Computed values

compound & space group & system & theory & result \\
\hline
Ce$_2$ScB$_6$C$_3$ & P6/mmm, No. 191 & - & r2SCAN & mean atomic volume 11 Å³ per atom \\
Ca$_2$TiSnO$_6$ & P2$_1$/c, No. 14 & - & G0W0@r2SCAN & computed G0W0 band gap to which the spectrum is shifted 4.52 eV; bandgap calculated with G0W0 4.52 eV \\
IrCuAl$_2$ & P-6m2, No. 187 & - & PBEsol & density of states within about 0.2 eV of the Fermi energy 0.552 states/eV per atom; Voigt–Reuss–Hill shear modulus 74.10 GPa; Hill-averaged Young's modulus 192.8 GPa; elastic stiffness coefficient c$_{11}$ 250.7 GPa; elastic stiffness coefficient c$_{12}$ 94.00 GPa; elastic stiffness coefficient c$_{13}$ 118.6 GPa \\
3R-MoS$_2$ & - & nanosheet, 4 ML & PET-MAD-S 1.6+D3(BJ) (machine-learned potential) & cleavage energy 0.5 J m⁻² \\
MnVO$_4$ & I4$_1$md, No. 109 & element: V & PBEsol+U+V (U and V by linear response) & largest magnetic moment on any atom calculated with PBEsol+U+V 2.80 Bohr magnetons \\
Hg$_2$Te$_2$SO$_8$ & C2/c, No. 15 & - & HSE06 & mean atomic volume 21 Å³ per atom \\
Mn$_4$Co$_4$BP$_3$ & Pmn2$_1$, No. 31 & - & r2SCAN & density 7.11 g/cc; E$_{compound}$ − E$_{competing}$ phases 36 meV per atom; atomisation energy per atom 4.55 eV/atom; N(E$_F$) 0.32 per eV per atom \\
half-Heusler NbCoSn & - & - & LDA (VWN) & computed smallest valence-to-conduction band gap at the same k-point 1.289 eV \\
TiTaWAl$_5$ & P4/mmm, No. 123 & - & r2SCAN+SOC & formation enthalpy -0.2 eV/atom \\
Al$_2$PbAs$_2$S & P6$_3$mc, No. 186 & - & r2SCAN & density 5.04 g/cc; atomisation energy per atom 3.73 eV/atom \\
GaN: GaN with 2 Mg added, and 2 Ga and 1 N removed, in charge state −1, structure 351e4f & - & - & PBEsol & E − E$_{start}$ -0.59 eV \\
ZrTiC & R3m & - & PBE & mean atomic volume 15 Å³ per atom \\
InGaTe$_5$ & I-4, No. 82 & - & HSE06 & computed E$_g$ (direct) 1.54 eV \\
Lu$_2$VAsO$_8$ & I-4m2, No. 119 & - & HSE06 & computed E$_{gap}$ 5.0 eV \\
TiNi$_2$Si$_2$ & I4/mmm, No. 139 & NSP calculation & r2SCAN & bulk elastic modulus 180 GPa \\
K$_4$Au$_2$O & I4/mmm, No. 139 & - & HSE06 & computed E$_g$ (direct) 1.64 eV \\